Simulation summary

Task: estimate the r2SCAN with spin–orbit coupling result for free holes in quartz (SiO₂) (P3₂21).
Answer: highest power factor normalised by the relaxation time at 300 K 27 ×10¹⁰ W/(m K² s), highest power factor normalised by the relaxation time at 600 K 31 ×10¹⁰ W/(m K² s) and highest power factor normalised by the relaxation time at 900 K 32 ×10¹⁰ W/(m K² s)